{"compound": "BaSrPd10", "space_group": "Pmmm", "method": "r2SCAN meta-GGA", "reflectance at 450 nm [%]": 56, "reflectance at 550 nm [%]": 56, "reflectance at 633 nm [%]": 61, "reflectance at 650 nm [%]": 62}
{"compound": "SrMg₆Ge₂", "space_group": "P4/mmm", "method": "r2SCAN meta-GGA", "reflectance at 450 nm [%]": 68, "reflectance at 550 nm [%]": 68, "reflectance at 633 nm [%]": 65, "reflectance at 650 nm [%]": 63}
{"compound": "Ba3AuGa", "space_group": "Fmmm", "method": "r2SCAN meta-GGA", "reflectance at 450 nm [%]": 45, "reflectance at 550 nm [%]": 49, "reflectance at 633 nm [%]": 48, "reflectance at 650 nm [%]": 48}
{"compound": "Ti2Mn2CoIrGe2", "space_group": "P-4m2", "method": "r2SCAN meta-GGA", "reflectance at 450 nm [%]": 58, "reflectance at 550 nm [%]": 56, "reflectance at 633 nm [%]": 56, "reflectance at 650 nm [%]": 55}
{"compound": "LaScPt₂Al", "space_group": "I4̄m2", "method": "r2SCAN meta-GGA", "reflectance at 450 nm [%]": 33, "reflectance at 550 nm [%]": 51, "reflectance at 633 nm [%]": 51, "reflectance at 650 nm [%]": 52}
{"compound": "Sc₃PtGaAl₂Ge₂", "space_group": "Amm2", "method": "r2SCAN meta-GGA", "reflectance at 450 nm [%]": 50, "reflectance at 550 nm [%]": 52, "reflectance at 633 nm [%]": 49, "reflectance at 650 nm [%]": 49}
{"compound": "Mg₄PdAg₂Au", "space_group": "R3̄m", "method": "r2SCAN meta-GGA", "reflectance at 450 nm [%]": 76, "reflectance at 550 nm [%]": 70, "reflectance at 633 nm [%]": 72, "reflectance at 650 nm [%]": 73}
{"compound": "HfFe6Ge6-type LuV₆Sn₆", "method": "r2SCAN meta-GGA", "reflectance at 450 nm [%]": 42, "reflectance at 550 nm [%]": 45, "reflectance at 633 nm [%]": 47, "reflectance at 650 nm [%]": 48}
{"compound": "LaPd₆Te₂", "space_group": "I4mm", "method": "r2SCAN meta-GGA", "reflectance at 450 nm [%]": 45, "reflectance at 550 nm [%]": 46, "reflectance at 633 nm [%]": 51, "reflectance at 650 nm [%]": 52}
{"compound": "Sc₃Zr₂Al", "space_group": "Cmmm", "method": "r2SCAN meta-GGA", "reflectance at 450 nm [%]": 52, "reflectance at 550 nm [%]": 56, "reflectance at 633 nm [%]": 62, "reflectance at 650 nm [%]": 62}
{"compound": "YPd₄Au₃", "space_group": "Pmma", "method": "r2SCAN meta-GGA", "reflectance at 450 nm [%]": 49, "reflectance at 550 nm [%]": 54, "reflectance at 633 nm [%]": 57, "reflectance at 650 nm [%]": 57}
{"compound": "CaTa₂Ru₃", "space_group": "P4/mmm", "method": "r2SCAN meta-GGA", "reflectance at 450 nm [%]": 49, "reflectance at 550 nm [%]": 52, "reflectance at 633 nm [%]": 51, "reflectance at 650 nm [%]": 52}
{"compound": "CaAg3Sb2", "space_group": "Immm", "method": "r2SCAN meta-GGA", "reflectance at 450 nm [%]": 56, "reflectance at 550 nm [%]": 52, "reflectance at 633 nm [%]": 51, "reflectance at 650 nm [%]": 50}
{"compound": "La₄AsTe₃", "space_group": "Cmmm", "method": "r2SCAN+rVV10", "reflectance at 450 nm [%]": 23, "reflectance at 550 nm [%]": 21, "reflectance at 633 nm [%]": 14, "reflectance at 650 nm [%]": 13}
{"compound": "YMg4Ag2", "space_group": "Cmmm", "method": "r2SCAN meta-GGA", "reflectance at 450 nm [%]": 69, "reflectance at 550 nm [%]": 69, "reflectance at 633 nm [%]": 68, "reflectance at 650 nm [%]": 69}
{"compound": "HfPd₂Pt", "space_group": "Cmcm", "method": "r2SCAN meta-GGA", "reflectance at 450 nm [%]": 60, "reflectance at 550 nm [%]": 55, "reflectance at 633 nm [%]": 52, "reflectance at 650 nm [%]": 52}
{"compound": "AuSnNb₂S₄", "space_group": "P3̄m1", "method": "r2SCAN meta-GGA", "reflectance at 450 nm [%]": 37, "reflectance at 550 nm [%]": 36, "reflectance at 633 nm [%]": 44, "reflectance at 650 nm [%]": 44}
{"compound": "Ca₅Zn₄Al", "space_group": "P4/mmm", "method": "r2SCAN meta-GGA", "reflectance at 450 nm [%]": 59, "reflectance at 550 nm [%]": 53, "reflectance at 633 nm [%]": 48, "reflectance at 650 nm [%]": 48}
{"compound": "LaAu3Si2", "space_group": "C2/m", "method": "r2SCAN meta-GGA", "reflectance at 450 nm [%]": 48, "reflectance at 550 nm [%]": 53, "reflectance at 633 nm [%]": 53, "reflectance at 650 nm [%]": 53}
{"compound": "Sc₄Rh₂CuZn", "space_group": "R3̄m", "method": "r2SCAN meta-GGA", "reflectance at 450 nm [%]": 34, "reflectance at 550 nm [%]": 36, "reflectance at 633 nm [%]": 42, "reflectance at 650 nm [%]": 43}
{"compound": "BaSi (barium monosilicide)", "space_group": "Cmcm", "method": "r2SCAN meta-GGA", "reflectance at 450 nm [%]": 41, "reflectance at 550 nm [%]": 37, "reflectance at 633 nm [%]": 41, "reflectance at 650 nm [%]": 41}
{"compound": "SrPtSbO₆", "space_group": "P312", "method": "r2SCAN meta-GGA", "reflectance at 450 nm [%]": 12, "reflectance at 550 nm [%]": 10, "reflectance at 633 nm [%]": 10, "reflectance at 650 nm [%]": 11}
{"compound": "Zr₄C₂BiAs", "space_group": "P6̄m2", "method": "r2SCAN meta-GGA", "reflectance at 450 nm [%]": 38, "reflectance at 550 nm [%]": 54, "reflectance at 633 nm [%]": 56, "reflectance at 650 nm [%]": 56}
{"compound": "Lu₄Rh₇Ge₆", "space_group": "Im3̄m", "method": "r2SCAN meta-GGA", "reflectance at 450 nm [%]": 46, "reflectance at 550 nm [%]": 57, "reflectance at 633 nm [%]": 56, "reflectance at 650 nm [%]": 56}